Computed values

Calculations on Sc3C4 [P4/mnc] with DFT (r2SCAN) yield a calculated density of 3.59 g/cm³, a decomposition energy (negative if stable) of -8 meV/atom, an E_coh of 6.63 eV per atom and a total density of states (TDOS) at EF of 0.19 per eV per atom.